AuCuBr6 (gold copper bromide) (P-3, no. 147) by mBEEF (remark: doubtful: it includes the strain energy of another functional's geometry) → energy relative to the R-3 ordering 29.87 meV per atom